Within r²SCAN, Co2RhIr3W4 in C2, monoclinic (with the lattice vectors of Ru4Ir3RhCo2) is found to have a density of states within about 0.2 eV of the Fermi level of 0.721 states/eV per atom.